DFT results

Calculations on an interstitial sulfur atom (Sᵢ) in Bi1 O6 Y3 [R-3] with the study of a defect (r2SCAN, against HSE06's band edges) yield a formation energy of the defect with the Fermi level at mid-gap, under growth conditions that favour it of 1.44 eV and an interstitial E_f at EF = Eg/2 (elemental chemical potential) of 0.69 eV.